Simulation summary

r2SCAN meta-GGA gives Sc₂Ti₃TaN₆ (C2/m) a wavelength (dip in reflectance) of 430 nm and a reflectance (dip in reflectance) of 12 %. r2SCAN meta-GGA predicts that NaPt₃O₄ (Pm3̄n) has a wavelength (dip in reflectance) of 440 nm and a reflectance (dip in reflectance) of 25 %. r2SCAN meta-GGA predicts that Ca₅AuGa₂ (I4/mcm) has a wavelength (dip in reflectance) of 630 nm and a reflectance (dip in reflectance) of 57 %. r2SCAN meta-GGA predicts that Ca₂Al (Pnma) has a wavelength (dip in reflectance) of 620 nm and a reflectance (dip in reflectance) of 56 %. r2SCAN meta-GGA predicts that Ba2PdGa2 (C2/m) has a wavelength (dip in reflectance) of 420 nm and a reflectance (dip in reflectance) of 41 %. r2SCAN meta-GGA gives BaRuZn3 (Pm-3m) a wavelength (dip in reflectance) of 420 nm and a reflectance (dip in reflectance) of 16 %. r2SCAN meta-GGA predicts that Ti₃Ir₂Au₃ (P6̄2m) has a wavelength (dip in reflectance) of 410 nm and a reflectance (dip in reflectance) of 48 %. r2SCAN meta-GGA gives Ca₂RhCu (Amm2) a wavelength (dip in reflectance) of 410 nm and a reflectance (dip in reflectance) of 44 %. r2SCAN meta-GGA gives Ti₂Co₂RhIrSi₂ (P4̄m2) a wavelength (dip in reflectance) of 600 nm and a reflectance (dip in reflectance) of 46 %. r2SCAN meta-GGA gives DyPtIn (P-62m) a wavelength (dip in reflectance) of 720 nm and a reflectance (dip in reflectance) of 44 %. r2SCAN meta-GGA gives Ba₃Rh₄In₄ (I4̄3m) a wavelength (dip in reflectance) of 400 nm and a reflectance (dip in reflectance) of 39 %. r2SCAN meta-GGA predicts that LaYAuZn (P4mm) has a wavelength (dip in reflectance) of 530 nm and a reflectance (dip in reflectance) of 52 %. r2SCAN meta-GGA gives Mg₈IrAg₂ (C2/m) a wavelength (dip in reflectance) of 620 nm and a reflectance (dip in reflectance) of 62 %. r²SCAN+rVV10 gives Ca₂As (I4/mmm) a wavelength (dip in reflectance) of 590 nm and a reflectance (dip in reflectance) of 24 %. r2SCAN meta-GGA gives Sc₃NiAl₂ (P4/mmm) a wavelength (dip in reflectance) of 440 nm and a reflectance (dip in reflectance) of 47 %. r2SCAN meta-GGA predicts that Sc₂AsS (P6₃/mmc) has a wavelength (dip in reflectance) of 700 nm and a reflectance (dip in reflectance) of 27 %. r2SCAN meta-GGA gives Y3MgRhIr2In2 (Amm2) a wavelength (dip in reflectance) of 610 nm and a reflectance (dip in reflectance) of 50 %. r2SCAN meta-GGA predicts that Mn2Al (I4/mmm) has a wavelength (dip in reflectance) of 420 nm and a reflectance (dip in reflectance) of 44 %. r2SCAN meta-GGA predicts that Ni₅S₈ (F4̄3m) has a wavelength (dip in reflectance) of 510 nm and a reflectance (dip in reflectance) of 44 %. r2SCAN meta-GGA predicts that Sc₃Ir₂Sn₃ (P6̄2m) has a wavelength (dip in reflectance) of 510 nm and a reflectance (dip in reflectance) of 48 %. r2SCAN meta-GGA gives Ta4GeSiC2 (P-6m2) a wavelength (dip in reflectance) of 700 nm and a reflectance (dip in reflectance) of 53 %. r2SCAN meta-GGA predicts that Y₃InN₂ (P6₃/mmc) has a wavelength (dip in reflectance) of 440 nm and a reflectance (dip in reflectance) of 24 %. r2SCAN meta-GGA predicts that MoCrMnGa (F4̄3m) has a wavelength (dip in reflectance) of 490 nm and a reflectance (dip in reflectance) of 49 %. r2SCAN meta-GGA gives Ca2Cu3AuAs4 (P-4m2) a wavelength (dip in reflectance) of 580 nm and a reflectance (dip in reflectance) of 39 %. r2SCAN meta-GGA gives Zr₃NiAu₂Al₃ (P6̄2m) a wavelength (dip in reflectance) of 400 nm and a reflectance (dip in reflectance) of 46 %. r2SCAN meta-GGA gives La₆Pt₅ (C2/m) a wavelength (dip in reflectance) of 450 nm and a reflectance (dip in reflectance) of 22 %. r²SCAN+rVV10 predicts that La₈SiTe₄S₃ (R3̄m) has a wavelength (dip in reflectance) of 620 nm and a reflectance (dip in reflectance) of 20 %. r2SCAN meta-GGA gives Zr₂PdGa (P4/mmm) a wavelength (dip in reflectance) of 430 nm and a reflectance (dip in reflectance) of 39 %. r2SCAN meta-GGA gives La₂Pd₃AuGe₄ (P4̄m2) a wavelength (dip in reflectance) of 390 nm and a reflectance (dip in reflectance) of 35 %. r2SCAN meta-GGA gives Mg2NiSi (P63/mmc) a wavelength (dip in reflectance) of 480 nm and a reflectance (dip in reflectance) of 47 %. r2SCAN meta-GGA predicts that TiVMn2 (P4/mmm) has a wavelength (dip in reflectance) of 520 nm and a reflectance (dip in reflectance) of 46 %. r2SCAN meta-GGA gives YNb₂Ga₄ (I4/mmm) a wavelength (dip in reflectance) of 660 nm and a reflectance (dip in reflectance) of 46 %.